Computed values

SCAN predicts that Ba₃Fe₂SnO₉ (P4/mmm, #123) has an electronic density of states near the Fermi level (within about 0.4 eV) of 0.140 states/eV per atom, a spin polarisation near the Fermi level of 35.30 % and a largest local spin magnetic moment μ_spin of 3.471 μB.

HSE gives cadmium incorporated on the molybdenum sublattice (Cd(Mo)) in MoP₂ (Cmc2₁, #36) (1 out of 12) an electronic density of states near the Fermi level (within about 0.4 eV) of 0.150 states/eV per atom.

r²SCAN predicts that strontium incorporated on the barium sublattice (Sr(Ba)) in BaZnGa (P6₃/mmc, #194) (1 out of 8) has an electronic density of states near the Fermi level (within about 0.4 eV) of 0.776 states/eV per atom.

LDA predicts that a neutral titanium monovacancy (v(Ti)) (site 1 of 3) in Ti₇VC₄ (R3m, #160) (supercell of 24 atoms) has an electronic density of states near the Fermi level (within about 0.4 eV) of 0.701 states/eV per atom.